Calculated properties

DFT-r2SCAN gives hexagonal ZrRh3Ge2 (P63/mmc) a bulk modulus K of 202 GPa.
r2SCAN + spin-orbit coupling gives tetragonal Be2GeSiP4 (I-4) an undoped electrical conductivity over relaxation time at 600 K of 0.00014 ×10¹⁸ per Ω m s and an undoped electrical conductivity over relaxation time at 900 K of 0.0091 ×10¹⁸ per Ω m s.